First-principles data

At the rev-vdW-DF2 level, BiSeI (Pnma) shows a unit-cell volume of 395.2 Å³, a number of formula units Z of 4 and a volume per atom of 32.93 Å³. At the DFT-r2SCAN level, YCoRh2Ga4 (#166) shows a conventional cell volume (hexagonal axes, 24 atoms) of 380.9 Å³. At the DFT-PBEsol level, NdFeSi3 (I4mm) shows a volume of the conventional unit cell (10 atoms) of 157.4 Å³ and a volume per atom of 15.74 Å³. At the optB88-vdW level, orthorhombic PdSe2 (#61) shows a unit-cell volume of 266.5 Å³ and a number of atoms in the cell of 12. According to r2SCAN+rVV10, LiSiS2 (#10) has a cell volume of 146.8 Å³ and a number of formula units Z of 2. At the PET-MAD-S 1.6 (machine-learned potential) level, Tl3TaSe4 (#217) shows a volume of the conventional unit cell of 506.6 Å³ and a number of formula units Z of 2. According to r2SCAN+rVV10, CaGa2Te2S2 (#166) has a unit cell volume (hexagonal axes, 21 atoms) of 587.8 Å³ and a volume per atom of 27.99 Å³. According to PET-OMat-S (machine-learned potential), CoAgAl2 (#123) has a volume of the unit cell (Z = 1) of 56.44 Å³ and a volume per atom of 14.11 Å³. At the DFT-PBE level, HfTa2Mn2Ga6 (#59) shows a unit-cell volume (22 atoms) of 345.0 Å³. According to DFT-r2SCAN, Sn4Pb2S3Te3 (#10) has a conventional cell volume of 361.1 Å³ and a number of formula units Z of 1. At the DFT-r2SCAN level, Sr6Au2P (#58) shows a unit cell volume of 745.4 Å³, a number of atoms in the cell of 18 and a volume per atom of 41.41 Å³. At the PBE+D3(BJ) level, Hg2AsI (#160) shows a unit-cell volume (hexagonal axes, 12 atoms) of 405.9 Å³.